| crystal | symmetry | method | result |
|---|---|---|---|
| BaSrMgAsP | Cmc21 | r²SCAN+rVV10 | mean Bader atomic volume of barium 30.2 Å3; mean Bader atomic volume of strontium 19.5 Å3; mean Bader atomic volume of magnesium 7.3 Å3; mean Bader atomic volume of arsenic 47.7 Å3; mean Bader atomic volume of phosphorus 40.5 Å3 |
| V2Rh3Zn | P4/mmm | r²SCAN | mean Bader atomic volume of vanadium 9.5 Å3; mean Bader atomic volume of rhodium 17.0 Å3; mean Bader atomic volume of zinc 11.1 Å3 |
| Sc3IrIn3Ge2 | P-62m | r²SCAN | mean Bader atomic volume of scandium 12.5 Å3; mean Bader atomic volume of iridium 25.6 Å3; mean Bader atomic volume of indium 20.4 Å3; mean Bader atomic volume of germanium 27.7 Å3 |
| V5CoRu6 | Cmmm | r²SCAN | mean Bader atomic volume of vanadium 9.2 Å3; mean Bader atomic volume of cobalt 10.8 Å3; mean Bader atomic volume of ruthenium 17.1 Å3 |